Simulation summary

rhombohedral BiMn$_{2}$InO$_{6}$ (bismuth manganese indium oxide) (R3, no. 146) | DFT (PBE) | unit cell volume (hexagonal axes, 30 atoms) 362.4 Å³
tetragonal ScZrBi intermetallic (P4/nmm, no. 129) | MACE-MPA-0 (machine-learned potential) | unit cell volume (Z = 2) 146.7 Å³ | volume per atom 24.46 Å³
monoclinic pentacopper silicide (Cu$_{5}$Si) (C2/m, no. 12) | DFT (PBEsol) | volume of the conventional unit cell 137.0 Å³ | number of formula units Z 2
rhombohedral Li$_{4}$Co$_{3}$IrTe$_{8}$ (lithium cobalt iridium telluride) (R$\bar{3}$m, no. 166) | DFT (r2SCAN) | unit cell volume (hexagonal axes, Z = 3) 1259 Å³
rhombohedral EuC$_{2}$O$_{2}$N$_{2}$ (R3c, no. 161) | DFT (r2SCAN) | volume of the conventional unit cell (hexagonal axes, 126 atoms) 1503 Å³
KSr2ThCu3Zn (P3m1) | r2SCAN+rVV10 | unit-cell volume 251.8 Å³ | number of formula units Z 1 | volume per atom 31.48 Å³
monoclinic Mo$_{6}$Os intermetallic (C2/m, no. 12) | DFT (r2SCAN) | unit cell volume 432.0 Å³ | number of formula units Z 4
rhombohedral antimony | PET-OMat-S (machine-learned potential) | unit-cell volume (hexagonal axes) 192.2 Å³ | number of atoms in the cell 6
monoclinic LiNiSn intermetallic (P2$_{1}$/m, no. 11) | DFT (r2SCAN) | conventional cell volume (Z = 8) 364.1 Å³ | volume per atom 15.17 Å³
tetragonal ordered Cd$_{0.25}$Zn$_{0.75}$Se (P$\bar{4}$m2, no. 115) | PET-MAD-S 1.6 (machine-learned potential) | unit cell volume 193.3 Å³ | number of atoms in the cell 8
AuFeSe2 (Amm2) | DFT (PBE) | unit cell volume (Z = 6) 571.9 Å³
cubic Y$_{3}$SnC (yttrium tin carbide) (Pm$\bar{3}$m, no. 221) | DFT (r2SCAN) | conventional cell volume 116.8 Å³ | number of formula units Z 1